Simulation summary

According to MACE-MPA-0 (machine-learned potential), Fe2PtPd2Ni2 (space group C2/m) has a volume of the unit cell of 188.0 Å³ and a number of formula units Z of 2.

According to PBEsol, CsCl-type TiPd has a volume of the unit cell of 30.69 Å³, a number of atoms in the cell of 2 and a volume per atom of 15.34 Å³.

According to MS-B86bl, LiIn5 (space group P4/mmm) has a volume of the unit cell (6 atoms) of 145.1 Å³.

According to LDA, Fe4HfSi3 (space group P4/mmm) has a volume of the unit cell (Z = 1) of 88.85 Å³.

According to PBE+D3(BJ), Sn4S7Se (space group P3m1) has a volume of the unit cell (12 atoms) of 274.5 Å³ and a volume per atom of 22.88 Å³.

At the r2SCAN+U level, CrTiO4 (space group Cc) shows a volume of the unit cell (48 atoms) of 479.5 Å³ and a volume per atom of 9.990 Å³.

According to PBE, WGe2 (space group I4/mmm) has a volume of the unit cell of 92.55 Å³, a number of atoms in the cell of 6 and a volume per atom of 15.42 Å³.

At the r²SCAN level, La2Ag3Sn6 (space group I4mm) shows a volume of the unit cell (22 atoms) of 573.0 Å³.

At the HSE06 level, Li3BiO4 (space group I-43m) shows a volume of the unit cell (64 atoms) of 649.9 Å³.

According to optB86b-vdW, Tl2Te (space group C2/c) has a volume of the unit cell (132 atoms) of 4405 Å³.

At the r2SCAN+U+rVV10 level, KTl3Mn2Cl9 (space group P-3m1) shows a volume of the unit cell (Z = 1) of 423.8 Å³.

At the r²SCAN level, Hf3FeCu (space group Fmmm) (remark: doubtful) shows a volume of the unit cell of 708.6 Å³ and a number of formula units Z of 8.

According to MACE-MPA-0 (machine-learned potential), CrCS (space group Pmn2_1) (remark: doubtful: it relaxed to a cell whose proportions differ from the given one's by over 8%) has a volume of the unit cell of 72.26 Å³ and a number of formula units Z of 2.

At the HSE06 level, CsRbCaFeH6 (space group P3m1) shows a volume of the unit cell (10 atoms) of 186.8 Å³.

At the r²SCAN level, CaAlSiH (space group P4/nmm) shows a volume of the unit cell of 135.8 Å³ and a number of atoms in the cell of 8.

According to PBE, Sn5Si (space group P-3m1) has a volume of the unit cell of 409.4 Å³, a number of atoms in the cell of 12 and a volume per atom of 34.12 Å³.

At the PBE level, Cs2AgBi (space group Cmcm) shows a volume of the unit cell of 737.3 Å³ and a number of atoms in the cell of 16.

According to r2SCAN+D4, Lu2OBrCl5 (space group Cm) has a volume of the unit cell of 489.6 Å³ and a number of atoms in the cell of 18.

According to r²SCAN, Ti3Nb3Pt2 (space group Pmm2) has a volume of the unit cell of 132.6 Å³ and a number of atoms in the cell of 8.

At the r²SCAN level, Pb3ZrTi2O9 (space group Pm) shows a volume of the unit cell (15 atoms) of 203.3 Å³.

According to PBEsol, AlZrCN (space group P4/mmm) has a volume of the unit cell of 44.18 Å³ and a number of formula units Z of 1.

According to r²SCAN, IrRhZnGa (space group F-43m) has a volume of the unit cell of 217.1 Å³ and a number of formula units Z of 4.

According to PBEsol, Ba6TiSiO10 (space group I-42m) has a volume of the unit cell of 612.7 Å³, a number of atoms in the cell of 36 and a volume per atom of 17.02 Å³.

According to LDA, SnGeTe2 (space group Cm) has a volume of the unit cell of 223.6 Å³, a number of formula units Z of 2 and a volume per atom of 27.94 Å³.